compound	space group	system	observed	method	remark	result
RbMg4Sb3	R-3m	-	-	PET-MAD-S 1.6+D3(BJ) (machine-learned potential)	-	volume 30.6 Å³ per atom
C6H3CsN2O6	P-1	-	-	r2SCAN + spin-orbit coupling	The holes are so heavy that they may hop rather than move in bands, which the calculation assumes	undoped Seebeck coefficient (900 K) -262 μV/K
In3AsO7	C222_1	-	-	r2SCAN shifted to the HSE06 gap	-	refractive index at long wavelengths 2.01; electronic permittivity 4.03; refractive index at 589 nm 2.06; birefringence at long wavelengths 0.026; birefringence at 589 nm 0.022; onset of direct absorption at 1 per μm 3.65 eV
SrRu2Ge2	Fddd	-	-	r²SCAN	-	colour CIELAB (L*) 72; colour CIELAB (a*) 0.00; colour CIELAB (b*) -3; colour CIELAB (C*) 3
Ag7PS6	P2_13	As at the S position, Wyckoff site 4a, (x, y, z) = (0.23, 0.23, 0.23), atomic chemical potentials minimizing the defect formation energy	-	r2SCAN with HSE06 band edges	-	formation energy with Fermi level at valence band top (charge -1) 2.03 eV
C6H6N2OS2	P21	-	-	LDA	-	hole mass (harmonic mean over directions) 3.936 m_e
In2AsTe	P4/mmm	(102) surface	-	r²SCAN	perhaps lowered by a distortion	surface energy 0.30 J/m²
perovskite-type LaRh3B	-	-	-	r²SCAN	-	mean spins with what they induce (Rh) 0.18 μB
HfVP	Pnma	-	-	r²SCAN	-	elastic constant (C11) 350 GPa; elastic constant (C12) 162 GPa; elastic constant (C13) 90.6 GPa; elastic constant (C22) 298 GPa; elastic constant (C23) 121 GPa; elastic constant (C33) 364 GPa
CoZn(100) surface	P4/mmm	-	-	r²SCAN	-	surface energy 1.71 J/m²
K4OSe	P21/c	-	-	r2SCAN+rVV10	-	distance to the next valence band 0.00 eV
Ca2TiNbN4	P2/m	-	-	r²SCAN	-	permittivity at 633 nm (ε1) 8.3; permittivity at 633 nm (ε2) 2.3
4H-SiC	P6_3mc	complex of B at the Si position and Sc at the Si position	-	HSE06	at or just beyond a band edge in HSE06	transition level above valence band (+1/0) 0.00 eV; transition level below conduction band (+1/0) 3.14 eV
WNi3(011) surface	Pmmn	spin-restricted	-	PBEsol	-	surface energy 2.95 J/m²
C34H28CaN2O8P2	C2	-	-	r2SCAN+rVV10	-	field gradient Vzz (Ca) 2.22 ×10²¹ V/m²; field gradient's asymmetry (Ca) 0.40; quadrupole coupling size (Ca) 2.19 MHz; highest NQR line (Ca) 0.462 MHz; field gradient Vzz (P) -7.11 ×10²¹ V/m²; field gradient's asymmetry (P) 0.50
NbVTa2	Fm-3m	-	-	r2SCAN+SOC	-	density of states within about 0.2 eV of the Fermi level 1.517 states/eV per atom; mean Fermi velocity 4.499 10⁵ m/s
Li4P2S6	P-3m1	Br at the S position, Wyckoff 6i, at 0.23 0.77 0.24 in direct coordinates	-	r2SCAN with HSE06 band edges	-	emission width at 300 K (hole capture at charge 0) 0.54 eV
pyrochlore Cd2Re2O7	-	-	band gap 0 eV (pyrochlore, a metal, no gap)	vdW-DF-cx	-	calculated band gap 0.00 eV
RhSbS	P213	(100) surface, ending in SbS over Rh, from the bulk band edges	-	HSE06	-	surface electron affinity 4.15 eV
ordered Ge0.5Si0.5O2	I-4	-	-	at 0 K, r2SCAN	-	largest clamped Pockels coefficient r 1.72 pm/V; largest clamped n³r over the permittivity along the field 1.48 pm/V; clamped n³r in the best direction 6.3 pm/V
Sc2Mg5Zr	Amm2	-	-	r²SCAN	-	states at the Fermi level 0.57 per eV per atom
Ce2CuSbS5	Ima2	-	-	r²SCAN	-	quadrupole coupling size (Sb) 303 MHz; highest NQR line (Sb) 90.2 MHz
Ca2RuRhGe2	P-4m2	-	-	r²SCAN	-	quadrupole coupling size (Ru) 37.0 MHz; highest NQR line (Ru) 11.1 MHz; field gradient Vzz (Rh) 4.94 ×10²¹ V/m²; field gradient's asymmetry (Rh) 0.00; field gradient Vzz (Ge) 2.05 ×10²¹ V/m²; field gradient's asymmetry (Ge) 0.04
Ba2SiS4	Pnma	-	-	HSE06	-	calculated least direct gap 4.09 eV